Simulation summary

Within r2SCAN+U+V, KMn₂AsS (space group Cmcm) (element: Mn) is found to have a mean U by linear response in r2SCAN of 4.91 eV and a mean V to the ligands by linear response in r2SCAN of 0.09 eV. Within r2SCAN+U+V, RbVWBr6 (space group P3m1) (element: W) is found to have a mean U by linear response in r2SCAN of 2.39 eV and a mean V to the ligands by linear response in r2SCAN of -0.12 eV.